First-principles data

1. Cu$_{6}$AsPO$_{8}$ (space group P23): SevenNet-0 (machine-learned potential) unit cell volume 180.2 Å³, number of formula units Z 1, volume per atom 11.26 Å³
2. Ag$_{6}$LaF$_{12}$ (space group R-3): DFT-r2SCAN unit cell volume (hexagonal axes, Z = 3) 902.9 Å³
3. AgBS$_{2}$ (space group I-42d): DFT-r2SCAN cell volume 258.2 Å³, number of formula units Z 4, volume per atom 16.14 Å³
4. Pu$_{3}$NaCs$_{4}$Br$_{12}$ (space group C2/m): r2SCAN+U conventional cell volume 1595 Å³, number of formula units Z 2
5. Co$_{2}$TaTiSi$_{2}$ (space group Pmn2$_{1}$): DFT-PBEsol conventional cell volume (12 atoms) 153.1 Å³
6. Cs4HgP2 (space group R-3m): DFT (LDA) volume of the unit cell (hexagonal axes, Z = 3) 855.5 Å³
7. hexagonal NiFeGe: MACE-MPA-0 (machine-learned potential) unit cell volume 73.47 Å³, number of atoms in the cell 6
8. BaCuSeF (space group P4/nmm): DFT-PBEsol cell volume V (Z = 2) 157.1 Å³
9. WCa$_{2}$O$_{3}$F$_{4}$ (space group Cc): DFT-PBEsol volume of the unit cell 577.4 Å³, number of atoms in the cell 40
10. Al$_{7}$Cu$_{2}$Ca$_{3}$ (space group R-3m): DFT-r2SCAN unit cell volume (hexagonal axes) 685.8 Å³, number of formula units Z 3, volume per atom 19.05 Å³
11. HfTiC (space group R3m): DFT-PBEsol unit cell volume (hexagonal axes) 526.3 Å³, number of formula units Z 12
12. MoHfN$_{2}$ (space group P-3m1): PBEsol+SOC cell volume 42.66 Å³, number of formula units Z 1
13. PaOBr3 (space group C2/m): r2SCAN+D3(BJ) unit cell volume (20 atoms) 582.5 Å³, volume per atom 29.13 Å³
14. Cu$_{3}$CsS$_{3}$ (space group Cmcm): DFT-r2SCAN unit cell volume 647.4 Å³, number of atoms in the cell 28
15. ordered Pd$_{3}$In$_{1.5}$Ga$_{0.5}$Hf (space group Cmmm): SevenNet-0 (machine-learned potential) conventional cell volume 428.1 Å³, number of atoms in the cell 24
16. lithium potassium tungstate (space group P6$_{3}$): DFT-r2SCAN unit cell volume 244.2 Å³, number of atoms in the cell 14